DFT results

Crystal & Symmetry & Functional & dω/dP of the highest-frequency phonon [cm-1/GPa] & Grüneisen constant of the highest-frequency vibration & Minimum mode Grüneisen parameter for frequencies at or above 50 cm-1 & Bulk modulus of elasticity [GPa] \\
\hline
BaNd2NiO5 & Immm & r2SCAN+U & 9.1 & 1.71 & 1.0 & 131 \\
Gd4Zr3O12 & No. 2 & r²SCAN & 4.2 & 0.99 & -0.5 & 165 \\